- Al₂Rh₃Mn (P3̄m1, no. 164): r2SCAN Mn 3d PDOS at E_F (states/eV/Mn atom) 0.25, Rh 4d PDOS at E_F (states/eV/Rh atom) 0.21, Al 3p PDOS at E_F (states/eV/Al atom) 0.11
- CeScSi (I4/mmm): r2SCAN Ce 5d PDOS at E_F (states/eV/Ce atom) 0.72, Ce 4f PDOS at E_F (states/eV/Ce atom) 1.23, Sc 3d PDOS at E_F (states/eV/Sc atom) 0.84, Si 3p PDOS at E_F (states/eV/Si atom) 0.097
- CuMnSe4 (P21/c): r2SCAN Cu 3d PDOS at E_F (states/eV/Cu atom) 0.41, Mn 3d PDOS at E_F (states/eV/Mn atom) 0.21, Se 4p PDOS at E_F (states/eV/Se atom) 0.32
- Al₂Co₇Y₃ (R3̄m, no. 166): r2SCAN Y 4d PDOS at E_F (states/eV/Y atom) 0.43, Co 3d PDOS at E_F (states/eV/Co atom) 0.69, Al 3p PDOS at E_F (states/eV/Al atom) 0.23